1. Fe3Ni2 (011) surface [Immm], outermost layer Ni, subsurface Fe: DFT-r2SCAN isotropic surface stress f (tensile positive) 2.5 N/m
2. YCoAl2 (100) surface [Cmcm], outermost layer YCoAl2, subsurface YCoAl2: DFT-r2SCAN isotropic surface stress f (tensile positive) 1.6 N/m